alpha-P4S3 by rev-vdW-DF2 => cell volume 1349 Å³, number of formula units Z 8